First-principles data

Cr₂N (I4₁/amd) by DFT-r2SCAN → conventional cell volume (12 atoms) 111.9 Å³
RuNi5Cu2 (Immm) by SevenNet-l3i5 (machine-learned potential) → cell volume 183.5 Å³, number of atoms in the cell 16
Cu6AgIn (P-6m2) by DFT-r2SCAN → conventional cell volume 107.0 Å³, number of formula units Z 1, volume per atom 13.38 Å³
Pb₈SSe₄Te₃ (Pm) by rev-vdW-DF2 → unit-cell volume 498.6 Å³, number of formula units Z 1, volume per atom 31.16 Å³
TiPd4Cu (C2/m) by DFT-r2SCAN → cell volume V 172.9 Å³, number of atoms in the cell 12, volume per atom 14.41 Å³
TiMoRu₂As₂ (P2₁/m) by DFT-r2SCAN → conventional cell volume 178.0 Å³, number of atoms in the cell 12, volume per atom 14.83 Å³
Si₆CSn₃Ge₂ (C2) by DFT-PBEsol → unit cell volume (24 atoms) 514.6 Å³
BaMgH4 (Cmcm) by PET-OMAD-S (machine-learned potential) → volume of the conventional unit cell 311.0 Å³, number of formula units Z 4, volume per atom 12.96 Å³
ScZrBi (P4/nmm) by PBEsol+U → volume of the conventional unit cell 142.1 Å³, number of atoms in the cell 6, volume per atom 23.69 Å³
TlBa₆I₅ (C2/m) by r²SCAN+rVV10 → cell volume (Z = 2) 1040 Å³
rock-salt GaTe (Fm-3m) by AM05 → volume of the conventional unit cell (8 atoms) 195.4 Å³
Ca₂YS₃ (P3̄m1) by DFT (LDA) → unit cell volume (6 atoms) 124.8 Å³, volume per atom 20.80 Å³
Au₆In₂Bi (C2/m) by DFT-PBEsol → cell volume 351.8 Å³, number of atoms in the cell 18
Au₁₀ZnIn₆ (C2/m) by DFT-r2SCAN → unit cell volume (34 atoms) 691.2 Å³, volume per atom 20.33 Å³
LaVI₅O₁₆ (P2₁/c) by revPBE → volume of the conventional unit cell (92 atoms) 1598 Å³, volume per atom 17.37 Å³
Ru₂Cl₃Br₃ (Amm2) by rev-vdW-DF2 → unit cell volume (16 atoms) 385.9 Å³
hexagonal YAlO₃ (P6₃/mmc) by DFT-PBEsol → unit cell volume 116.8 Å³, number of atoms in the cell 10
Ni₃AgSn₃ (Cm) by DFT-PBEsol → unit cell volume (Z = 2) 235.6 Å³
BNI (Aem2) by r²SCAN+rVV10 → unit-cell volume (Z = 16) 962.9 Å³
Sr₂AuIn₇ (P4̄m2) by DFT-r2SCAN → unit cell volume 277.6 Å³, number of formula units Z 1, volume per atom 27.76 Å³
BaTiP₂O₈ (P3̄m1) by HSE12 → cell volume V 168.4 Å³, number of formula units Z 1
AgCo₂Ni (P4mm) by PET-OMat-S (machine-learned potential) → cell volume V 50.27 Å³, number of atoms in the cell 4
D022-MgAl3 (I4/mmm) by OFR2 → cell volume V 137.3 Å³, number of formula units Z 2
LaH₂S₂I (P2₁/m) by DFT-r2SCAN → unit-cell volume 264.5 Å³, number of formula units Z 2